When the (131) face of monoclinic lithium indium chloride is calculated with r2SCAN+rVV10, the surface formation energy is 0.30 J m-2.

When the (100) face of tetragonal HfSiSe (hafnium silicon selenide) (space group P4/nmm) (3.6 Å film) is calculated with PET-OMat-S (machine-learned potential), the surface formation energy is 0.99 J m-2.

We ran DFT-r2SCAN on the (10-10) face of hexagonal Zr5CuSb3 (space group P63/mcm) and found that its surface formation energy is 1.24 J m-2.

When the (100) face of tetragonal Co2HfSi2 (space group I4/mmm) (5.5 Å film) is calculated with PET-OMat-S (machine-learned potential), the surface formation energy is 2.45 J m-2.